Calculated properties

Crystal; Space group; Theory; Result
V₆Cr₂Ga; C2/m; r²SCAN; "elastic constant (C11) 211 GPa; elastic constant (C12) 103 GPa; elastic constant (C13) 73.9 GPa; elastic constant (C22) 218 GPa; elastic constant (C23) 70.0 GPa; elastic constant (C33) 186 GPa"
BaSr₂MnS₄; Cmcm; r2SCAN+rVV10; "elastic constant (C11) 96.9 GPa; elastic constant (C12) 38.0 GPa; elastic constant (C13) 25.2 GPa; elastic constant (C22) 81.1 GPa; elastic constant (C23) 32.0 GPa; elastic constant (C33) 83.7 GPa"
CoNb3S6; P6322; r²SCAN; "elastic constant (C11) 212 GPa; elastic constant (C12) 59.4 GPa; elastic constant (C13) 33.8 GPa; elastic constant (C33) 127 GPa; elastic constant (C44) 50.4 GPa"
GdNiP; P6₃/mmc; r²SCAN; "elastic constant (C11) 239 GPa; elastic constant (C12) 100 GPa; elastic constant (C13) 84.2 GPa; elastic constant (C33) 164 GPa; elastic constant (C44) 67.8 GPa"
Sr₂CaGa₄; Immm; r²SCAN; "elastic constant (C44) 21.8 GPa; elastic constant (C55) 26.4 GPa; elastic constant (C66) 28.5 GPa"
Ta₄GaGeC₂; P-6m2; r²SCAN; "elastic constant (C11) 309 GPa; elastic constant (C12) 138 GPa; elastic constant (C13) 185 GPa; elastic constant (C33) 301 GPa; elastic constant (C44) 174 GPa"
SrAu₂O₄; I4₁/a; r²SCAN; "elastic constant (C11) 147 GPa; elastic constant (C12) 69.7 GPa; elastic constant (C13) 82.3 GPa; elastic constant (C33) 258 GPa; elastic constant (C44) 48.6 GPa; elastic constant (C66) 41.4 GPa"
SrMg₂P₂; P-3m1; r²SCAN; "elastic constant (C11) 118 GPa; elastic constant (C12) 33.9 GPa; elastic constant (C13) 28.3 GPa; elastic constant (C33) 108 GPa; elastic constant (C44) 49.0 GPa; elastic constant (C14) 3.0 GPa"